First-principles data

Calculations on Al3Cu3NbTi (P4mm, no. 99) with r2SCAN+rVV10+SOC yield a unit-cell volume of 115.2 Å³ and a number of atoms in the cell of 8.
With r2SCAN, we obtain for MnZr3Sc3Sb2 (P-62m, no. 189) a cell volume (9 atoms) of 202.9 Å³.
Calculations on Cd5TeS4 (I-4m2, no. 119) with r2SCAN yield a unit cell volume of 543.0 Å³ and a number of formula units Z of 2.
Calculations on AlZn2Ba (R-3m, no. 166) with MS2 yield a cell volume V (hexagonal axes, Z = 3) of 296.8 Å³ and a volume per atom of 24.74 Å³.
Calculations on ordered Rb0.5Na0.25K0.25H (Cmmm, no. 65) with revPBE0 yield a cell volume V (16 atoms) of 391.5 Å³ and a volume per atom of 24.47 Å³.
With r2SCAN, we obtain for Hg2Ag5Cl9 (C2/m, no. 12) a conventional cell volume (32 atoms) of 772.5 Å³.
With vdW-DF2, we obtain for NbSeTe (P-6m2, no. 187) a cell volume V (6 atoms) of 172.6 Å³.
Calculations on NbInS2 (P-6m2, no. 187) with r2SCAN+rVV10 yield a unit cell volume (Z = 1) of 78.96 Å³.